Calculated properties

Formula	Space group	Case	measured	Theory	Result
La2Zr2O7	Fd-3m	O 1s core level	-	DFT-HSE06	binding energy E_B (E_VBM = 0) 526.03 eV
SnO2	Pnma	(001) surface, 5.6 Å film	bulk SnO2 (rutile, P42/mnm): band gap 3.7 eV (0 K)	DFT-PBEsol	theoretical minimum direct energy gap 1.590 eV